Calculated properties

At the PET-OMat-S (machine-learned potential) level, A15 V₃Si in Pm3̄n shows a volume of the unit cell (Z = 2) of 103.9 Å³.
According to MACE-MPA-0 (machine-learned potential), InGaAs2O8 in P-1 has a volume of the unit cell of 127.7 Å³ and a number of formula units Z of 1.
According to r2SCAN+D3(BJ), BaSi₂ in P6/mmm has a volume of the unit cell of 74.32 Å³ and a number of formula units Z of 1.
At the r2SCAN+D3(BJ)-ATM level, Sc₂AgP₂O in C2/m shows a volume of the unit cell of 385.5 Å³ and a number of atoms in the cell of 24.
At the DFT (PBEsol) level, B₂Al₂PSb₂As in C2 shows a volume of the unit cell of 314.4 Å³, a number of formula units Z of 2 and a volume per atom of 19.65 Å³.
According to r2SCAN meta-GGA, Ge4SnSTe4 in R-3m has a volume of the unit cell (hexagonal axes) of 783.8 Å³, a number of atoms in the cell of 30 and a volume per atom of 26.13 Å³.
At the PET-MAD-S 1.6 (machine-learned potential) level, HfTaW₂Mo₂ in Imm2 shows a volume of the unit cell of 209.0 Å³ and a number of formula units Z of 2.
At the r2SCAN+D3(BJ) level, SrCa2Te3 in Immm shows a volume of the unit cell (12 atoms) of 402.2 Å³.